First-principles data

Ta6PdSb (Pm-3)
functional: r²SCAN
volumetric mass density: 15.28 g/cm³
atomization energy per atom: 6.89 eV per atom
total density of states (TDOS) at EF: 1.49 per eV per atom

hexagonal Sn2Ni2CrNb (P6_3/mmc)
functional: r²SCAN
volumetric mass density: 8.83 g/cm³
atomization energy per atom: 4.41 eV per atom
total density of states (TDOS) at EF: 0.46 per eV per atom

tetragonal AlGaMn2 (P4/mmm)
functional: r²SCAN
volumetric mass density: 6.12 g/cm³
formation energy with respect to competing phases: 1 meV/atom
atomization energy per atom: 3.50 eV per atom
total density of states (TDOS) at EF: 0.37 per eV per atom

orthorhombic GaFeCu2S4 (P222_1)
functional: r²SCAN
volumetric mass density: 4.31 g/cm³
formation energy with respect to competing phases: 7 meV/atom
atomization energy per atom: 4.01 eV per atom